DFT results

When O on Se's site in beta-Ga2Se3 [Cc] (site 4a at 0.13 0.41 0.36, in the growth that favours it most) is calculated with r2SCAN with HSE06 band edges, the formation energy with Fermi level in mid gap is 0.72 eV.
When Dy on Hg's site in cinnabar (HgS) [P3221] (in the growth that favours it most) is calculated with r2SCAN+rVV10 with HSE06 band edges, the formation energy with Fermi level in mid gap is 1.07 eV.
We ran r2SCAN with HSE06 band edges on an interstitial H atom (H_i) in BaMgF4 [Cmc2_1] (growth conditions giving the lowest defect formation energy) and found that its formation energy with Fermi level in mid gap is 0.99 eV.
We ran r2SCAN with HSE06 band edges on a vacancy on the O sublattice (VO) in HfOS [P2_13] (growth conditions giving the lowest defect formation energy) (remark: further charges may be stable) and found that its formation energy with Fermi level in mid gap is 0.89 eV.
When Mg on Sc's site in ScI3 [R-3] (in the growth that favours it most) is calculated with r2SCAN+rVV10 with HSE06 band edges (remark: further charges may be stable), the formation energy with Fermi level in mid gap is 0.88 eV.
We ran r2SCAN with HSE06 band edges on interstitial H in BiB2O4F [P32] (in the growth that favours it most) (remark: further charges may be stable) and found that its formation energy with Fermi level in mid gap is 1.09 eV.
When Tm replacing Ba (TmBa) in Ruddlesden-Popper Ba2ZrO4 [I4/mmm] (growth conditions giving the lowest defect formation energy) is calculated with r2SCAN with HSE06 band edges (remark: further charges may be stable), the formation energy with Fermi level in mid gap is 0.16 eV.
We ran r2SCAN with HSE06 band edges on a vacancy on the Ni sublattice (VNi) in half-Heusler HfNiSn (growth conditions giving the lowest defect formation energy) and found that its formation energy with Fermi level in mid gap is 1.17 eV.
When O replacing Sb (OSb) in Ba2AgSb [Fm-3m] (growth conditions giving the lowest defect formation energy) is calculated with r2SCAN+rVV10 with HSE06 band edges, the formation energy with Fermi level in mid gap is 2.41 eV.
We ran r2SCAN with HSE06 band edges on interstitial O in Zn3Mo2O9 [P21/m] (in the growth that favours it most) and found that its formation energy with Fermi level in mid gap is 2.36 eV.
When Al replacing Ge (AlGe) in CdIn2GeAs4 [I-42m] (growth conditions giving the lowest defect formation energy) is calculated with r2SCAN+rVV10 with HSE06 band edges, the formation energy with Fermi level in mid gap is 0.35 eV.
We ran r2SCAN with HSE06 band edges on Ga replacing Ge (GaGe) in KGeH3 [P2_1/m] (in equilibrium with the competing phases the host would decompose into) (remark: further charges may be stable) and found that its formation energy with Fermi level in mid gap is 0.70 eV.
When a S-on-Cd antisite defect (SCd) in Cd4SeS3 [R3m] (Wyck. 3a, frac. coords. 0 0 0.5, most defect-favoring growth limit) is calculated with r2SCAN+rVV10 with HSE06 band edges (remark: further charges may be stable), the formation energy with Fermi level in mid gap is 2.27 eV.
We ran r2SCAN with HSE06 band edges on C on O's site in KSnO(PO4) [Pna21] (site 4a at 0.11 0.82 0.53, in the growth that favours it most) and found that its formation energy with Fermi level in mid gap is 4.83 eV.
We ran r2SCAN with HSE06 band edges on a C-on-Si antisite defect (CSi) in 24R-SiC [R3m] (Wyck. 3a, frac. coords. 0 0 0.29, most defect-favoring growth limit) and found that its formation energy with Fermi level in mid gap is 3.40 eV.
We ran r2SCAN with HSE06 band edges on N replacing S (NS) in Ag2MgSiS4 [I-4] (growth conditions giving the lowest defect formation energy) (remark: further charges may be stable) and found that its formation energy with Fermi level in mid gap is 2.33 eV.